Computed values

At the PET-MAD-S 1.6 (machine-learned potential) level, BaMg4Ga2Si (space group P4/mmm) shows a lowest optical-branch frequency at the BZ center (negative for an imaginary mode) of 88.23 1/cm.

According to r²SCAN, CuScCl4 (space group I-4) (on the lattice of CuInCl4) has a lowest optical-branch frequency at the BZ center (negative for an imaginary mode) of 58.38 1/cm, an average ε_∞ of 3.402, a long-wavelength refractive index n_∞ averaged over polarisation directions of 1.845 and a birefringence (n_e − n_o) of 0.138.

At the GGA-PBEsol level, In5P3As2 (space group C2) shows a lowest optical-branch frequency at the BZ center (negative for an imaginary mode) of 63.25 1/cm.

According to r²SCAN, Mg2C (space group Fm-3m) (+0.75% biaxial strain in the (110) plane) has a lowest optical-branch frequency at the BZ center (negative for an imaginary mode) of 371.0 1/cm, an average ε_∞ of 7.848 and a long-wavelength refractive index n_∞ averaged over polarisation directions of 2.801.

According to GGA-PBEsol, Cu2LaMg2 (space group I4/mmm) has a lowest optical-branch frequency at the BZ center (negative for an imaginary mode) of 101.7 1/cm.

According to r²SCAN, Sr3Ca3Pt3Ag2Au (space group C2) (+2.4% biaxial strain in the (100) plane, other dimensions held) has a lowest optical-branch frequency at the BZ center (negative for an imaginary mode) of 47.10 1/cm.

According to HSE, Au2CuNiSn2 (space group Immm) (at a pressure of 16 GPa) has a lowest optical-branch frequency at the BZ center (negative for an imaginary mode) of 55.70 1/cm.

At the GGA-PBEsol level, KRb3Sr4Bi4 (space group I4mm) shows a lowest optical-branch frequency at the BZ center (negative for an imaginary mode) of 24.78 1/cm.

According to r²SCAN, IrNi5 (space group Cm) has a lowest optical-branch frequency at the BZ center (negative for an imaginary mode) of 109.5 1/cm.

At the r²SCAN level, CHfNNb (space group R3m) shows a lowest optical-branch frequency at the BZ center (negative for an imaginary mode) of 132.9 1/cm.

According to SevenNet-0 (machine-learned potential), Hg5Se4Te (space group R3m) (-2.4% uniaxial strain along [0001]) has a lowest optical-branch frequency at the BZ center (negative for an imaginary mode) of 12.77 1/cm.

At the WC level, O4PtRu (space group Cmmm) shows a lowest optical-branch frequency at the BZ center (negative for an imaginary mode) of -70.84 1/cm.

At the GGA-PBEsol level, FO3SeY (space group P2_1/m) shows a lowest optical-branch frequency at the BZ center (negative for an imaginary mode) of 49.62 1/cm, an average ε_∞ of 3.035 and a long-wavelength refractive index n_∞ averaged over polarisation directions of 1.742.

According to r²SCAN, CGe7 (space group Amm2) ((001) in-plane biaxial strain of +0.8%) has a lowest optical-branch frequency at the BZ center (negative for an imaginary mode) of 62.61 1/cm.

At the rVV10 level, PtS6SnZr (space group P3m1) (applied [11-20]–[1-100] shear of +0.75%) shows a lowest optical-branch frequency at the BZ center (negative for an imaginary mode) of 25.75 1/cm.

At the GGA-PBEsol level, Al4CuNi3 (space group Cmmm) shows a lowest optical-branch frequency at the BZ center (negative for an imaginary mode) of 129.3 1/cm, a dimensionless electron–phonon coupling λ_el-ph of 0.263 and an electron mean free path at 300 K of 18.05 nm.

At the r²SCAN level, Al2PTaO8 (space group Cmmm) shows a lowest optical-branch frequency at the BZ center (negative for an imaginary mode) of -115.7 1/cm, an average ε_∞ of 3.977 and a long-wavelength refractive index n_∞ averaged over polarisation directions of 1.994.

At the LDA level, At2Pb (space group P6_3mc) (under uniaxial strain of +2.4% in the [11-20] direction) shows a lowest optical-branch frequency at the BZ center (negative for an imaginary mode) of 14.12 1/cm.

At the rVV10 level, BrCN (space group P4/nmm) shows a lowest optical-branch frequency at the BZ center (negative for an imaginary mode) of 60.01 1/cm.

According to GGA-PBEsol, AlGaIn2O6 (space group P-6m2) (at a pressure of 10 GPa) has a lowest optical-branch frequency at the BZ center (negative for an imaginary mode) of 89.63 1/cm and a lattice thermal conductivity parallel to c (300 K) of 27.23 W/(m·K).

At the N12 level, CdS2Sn (space group C2/m) shows a lowest optical-branch frequency at the BZ center (negative for an imaginary mode) of 16.65 1/cm.

At the r²SCAN level, Bi2BrLaO4 (space group P4/mmm) (under uniaxial strain of -1.6% in the [100] direction) shows a lowest optical-branch frequency at the BZ center (negative for an imaginary mode) of 52.46 1/cm, an average ε_∞ of 5.451 and a long-wavelength refractive index n_∞ averaged over polarisation directions of 2.335.

At the r²SCAN level, Nb2TiSiC4 (space group P3m1) shows a lowest optical-branch frequency at the BZ center (negative for an imaginary mode) of 81.84 1/cm.

According to GGA-PBEsol, ordered CuGa0.5In1.5 (space group P-4m2) has a lowest optical-branch frequency at the BZ center (negative for an imaginary mode) of 67.64 1/cm, a phonon-induced electrical resistivity parallel to the basal plane at 300 K of 6.070 μΩ·cm, a phonon-limited resistivity along the c axis at 300 K of 6.414 μΩ·cm, a dimensionless electron–phonon coupling λ_el-ph of 0.365 and an electron mean free path at 300 K of 15.69 nm.